ordered Mg₀.₂Zn₀.₈S (No. 156), Al_Mg, site 1a at 0 0 0.2, in the growth that favours it most by r2SCAN with HSE06 band edges → formation energy ΔEf with the Fermi level at the center of the bandgap -0.53 eV
Tl2ZnGeCl6 (R-3) by r2SCAN+rVV10 → minimum Zn–Cl interatomic distance 2.44 Å, minimum Ge–Cl interatomic distance 2.61 Å, minimum Tl–Cl interatomic distance 3.23 Å
Rh4Ni (Immm), (001) surface, 6.6 Å film by r2SCAN+SOC (remark: doubtful: it includes the strain energy of another functional's geometry) → surface energy 2.35 J/m^2
NaLiMgO₂ (No. 156) by r2SCAN shifted to the HSE06 gap → refractive index in the long-wavelength limit 1.62, ε_inf 2.62, refractive index at a wavelength of 589 nm 1.64, long-wavelength refractive-index anisotropy 0.045, birefringence at 589 nm 0.050, Vd 40
Rb₂HoYO₄ (No. 164) by r2SCAN shifted to the HSE06 gap → RI at 589 nm (polarization ⊥ c) 1.89, refractive index nc at 589 nm 1.83
AuZn (No. 198) by DFT-LDA (remark: doubtful) → average DOS within approximately ±0.2 eV of the Fermi level 0.252 states/eV per atom
Ti4ZnC2Bi (P-6m2) by r2SCAN meta-GGA → real permittivity ε′ at 633 nm -1.2, ε″(633 nm) 17
Sr₆Pd₂Cu (No. 12) by r2SCAN+rVV10 → CIELAB lightness L* 79, CIELAB a* 4, color parameter b* 17, C*ab 18
1L MoSe₂ covered by a-AlO₁.₀₉N₀.₂₇ by r2SCAN with hybrid band edges (remark: a learned potential made the glass; this method failed its lab check) → electron injection barrier 1.504 eV, hole injection barrier 2.623 eV
SnZrO₃ (No. 38), +1% biaxial strain in the (010) plane by r2SCAN meta-GGA → V/N 14.7 Å³/atom
SrPt₂Be₂ (No. 70) by r2SCAN meta-GGA → density of electronic states at εF 0.093 per eV per atom
Sr2Rh3Ge (R-3m) by r2SCAN meta-GGA → V/N 19.0 Å³/atom
tetragonal ZrO₂(001) covered by MgTe(112̄0) by r2SCAN+rVV10 → work of separation (WoS) 0.796 J/m^2, minimum interfacial distance 1.95 Å, interfacial dipole 0.298 eV
Sc₄BiP₂ (No. 63) by r2SCAN meta-GGA → interband part of Im ε(ω) at a photon energy of 3 eV 13, interband part of Im ε(ω) at a photon energy of 5 eV 8.4
Nb3TeI7 (P63mc) by r2SCAN+rVV10 → E above hull 0.0 meV/atom, cohesive energy per atom 3.68 eV atom⁻¹, calculated density 6.06 g/cc, formation enthalpy with spin-orbit coupling -0.661 eV atom⁻¹
Cr2MnAuN (Pmm2) by r2SCAN meta-GGA → Mn-site Vzz -6.75 ×10²¹ V/m², Mn quadrupolar asymmetry parameter ηQ 0.09, size of the Mn NMR quadrupolar coupling CQ 53.9 MHz, maximum manganese nuclear quadrupole resonance (NQR) frequency 16.1 MHz, N-site Vzz 1.50 ×10²¹ V/m², N quadrupolar asymmetry parameter ηQ 0.22
Ca(N₂H₄)₂(BH₄)₂ (No. 12) by r2SCAN+rVV10 → average on-site harmonic force constant for calcium 122 N/m, average on-site harmonic force constant for boron 486 N/m, average on-site harmonic force constant for nitrogen 738 N/m, average on-site harmonic force constant for hydrogen 205 N/m
La3Ru2Sn2 (Immm) by r2SCAN meta-GGA → N(EF) including spin-orbit coupling 0.69 per eV per atom
MgGeAs2 (I-42d), at 1.5 GPa by PBEsol+D3(BJ) → minimum optical phonon frequency ω_min at the Γ point (imaginary modes negative) 51.94 1/cm
RhGeS3 (P21/m) by r2SCAN+rVV10 → V/N 18.3 Å³/atom
HgPbF₆ (No. 148), on the lattice of HgSnF6 by GGA-PBEsol → minimum optical phonon frequency ω_min at the Γ point (imaginary modes negative) 72.61 1/cm
GdPd₂P₂ (No. 139) by GGA-PBEsol → magnetic moment 1.38 Bohr magnetons per atom
Y3MoO7 (C2221) by r2SCAN+U → magnetic moment 0.09 Bohr magnetons per atom
NaP₄N₇ (No. 15) by HSE06 hybrid DFT → ε_inf 3.82, refractive index 1.95, linear birefringence 0.056, reflectance in the transparent region below the gap 0.104, electronic polarizability volume 15.3 Å³ per formula unit